DFT results

rev-vdW-DF2 gives SnCdSSe (space group Pm) a ⟨dNN⟩ (Cd site, 3-fold coordination) of 2.757 angstrom.